Computed values

Calculations on the Ni$_{4}$Si(110) surface (space group I4/m) (15.3 Å slab) with DFT (PBEsol) yield a γ$_{surf}$ of 2.8 J/m2.
Calculations on IrMnMoSi (space group F$\bar{4}$3m) with DFT (r2SCAN) yield a volume per atom of 13 Å³/atom.